First-principles data

| crystal | symmetry | method | remark | result |
|---|---|---|---|---|
| NaCu₄Bi₂ | No. 166 | PBE | - | unit cell volume (hexagonal axes, Z = 3) 435.0 Å³ |
| BaLa2In2S7 | Pbam | B3LYP | - | conventional cell volume 627.1 Å³; number of formula units Z 2; volume per atom 26.13 Å³ |
| Cd₂Fe₃O₈ | No. 5 | r²SCAN+U | - | unit cell volume (Z = 2) 301.6 Å³ |
| RbKAl₂Cl₈ | No. 65 | PBEsol | - | unit cell volume 621.8 Å³; number of formula units Z 2; volume per atom 25.91 Å³ |
| MgLa2SnO6 | R-3 | r2SCAN | - | unit cell volume (hexagonal axes) 386.5 Å³; number of atoms in the cell 30 |
| La₃B₂N₃ | No. 8 | r2SCAN | - | cell volume (16 atoms) 257.0 Å³; volume per atom 16.06 Å³ |
| NbPtS₄ | No. 10 | rVV10 | - | unit cell volume 122.1 Å³; number of formula units Z 1 |
| AgInTe₂ (silver indium ditelluride) | No. 26 | r²SCAN+rVV10 | - | unit cell volume 267.1 Å³; number of formula units Z 2; volume per atom 33.39 Å³ |
| MnI₂ (manganous iodide) | No. 12 | rev-vdW-DF2 | - | unit cell volume (Z = 2) 195.9 Å³; volume per atom 32.65 Å³ |
| Co₂ZnC | No. 160 | r2SCAN | - | unit-cell volume (hexagonal axes, Z = 3) 121.7 Å³ |
| K₃Pt₄Cd₄ | No. 217 | r2SCAN | - | volume of the unit cell (22 atoms) 569.6 Å³; volume per atom 25.89 Å³ |
| SrMgCu₂Ag₂ | No. 164 | HSE06 | - | unit cell volume 128.1 Å³; number of atoms in the cell 6 |
| HfTi₃O₈ | No. 12 | PET-OMat-S (machine-learned potential) | - | cell volume 268.3 Å³; number of formula units Z 2 |
| RaGa₂Br₈ | No. 12 | r²SCAN+rVV10 | - | cell volume V (Z = 2) 756.8 Å³ |
| KRb3BeP2 | R3m | LDA | - | cell volume (hexagonal axes, Z = 3) 676.0 Å³ |
| PbS | Pnma | HSE06+D3 | - | unit cell volume (Z = 4) 199.5 Å³; volume per atom 24.94 Å³ |
| Mn12Si3Ge | Pm-3m | PBEsol | doubtful | conventional cell volume 174.9 Å³; number of formula units Z 1 |
| chalcopyrite cadmium tin diarsenide | - | SevenNet-l3i5+D3(BJ) (machine-learned potential) | - | unit cell volume 453.1 Å³; number of formula units Z 4; volume per atom 28.32 Å³ |
| Ca₅VP₄ | No. 1 | r2SCAN | - | volume of the unit cell (Z = 2) 488.2 Å³ |
| SnSi₇C₂Ge₆ | No. 44 | r2SCAN | - | unit-cell volume 608.9 Å³; number of formula units Z 2 |
| SiSn | No. 166 | PET-OMAD-S (machine-learned potential) | - | cell volume (hexagonal axes) 318.0 Å³; number of formula units Z 6 |
| CuAsS₄ | No. 12 | r²SCAN+D3(BJ) | - | volume of the conventional unit cell 218.9 Å³; number of atoms in the cell 12; volume per atom 18.24 Å³ |
| Li₃MoO₃Cl₃ | No. 146 | PET-OMAD-S (machine-learned potential) | - | unit cell volume (hexagonal axes) 438.3 Å³; number of formula units Z 3 |
| AlSb (aluminium antimonide) | No. 119 | r²SCAN+D3(BJ) | - | unit cell volume 116.2 Å³; number of formula units Z 2 |